r²SCAN gives LuSb3O6 [R-3, #148] a unit cell volume (hexagonal axes) of 961.8 Å³ and a number of formula units Z of 6.

r²SCAN predicts that Bi2Mn2Ru3O13 [Cm, #8] has a unit cell volume (Z = 2) of 513.2 Å³ and a volume per atom of 12.83 Å³.

GGA-PBE predicts that ScNbAl2 [I4/mmm, #139] has a cell volume of 142.2 Å³ and a number of atoms in the cell of 8.

HSE gives MgHgSn2As3P [P1, #1] a unit cell volume (8 atoms) of 218.0 Å³ and a volume per atom of 27.25 Å³.

MACE-MPA-0 (machine-learned potential) gives rutile vanadium dioxide [P42/mnm, #136] (remark: doubtful: it relaxed to a cell whose proportions differ from the given one's by over 8%) a unit cell volume of 62.02 Å³ and a number of formula units Z of 2.

PBEsol+D3 predicts that carbon ditelluride (CTe2) [P42/mnm, #136] has a volume of the conventional unit cell of 193.6 Å³ and a number of formula units Z of 2.

r²SCAN gives SrCa4O5 [I4/m] a volume of the conventional unit cell of 289.6 Å³ and a number of formula units Z of 2.

SCAN gives Al2NAs [P3m1, #156] a unit cell volume of 63.45 Å³ and a number of atoms in the cell of 4.